Computed values

Task: estimate the r2SCAN meta-GGA result for Pt2HfSn intermetallic in P63/mmc.
Answer: density 15.37 g/cm³, energy above competing phases 47 meV/atom, cohesive energy 6.12 eV/atom and states at Fermi level 0.62 per eV per atom